Calculated properties

PBEsol+DMFT predicts that VAg2 [C2/m] has a largest local d moment surviving at long times in the paramagnet of 0.721 μB, a largest unscreened (instantaneous) d-shell local moment of 2.043 μB and a mass enhancement factor of 1.670.

r2SCAN predicts that LaMg3Ge2 [C2/m] has a DOS at the Fermi level of 0.41 per eV per atom.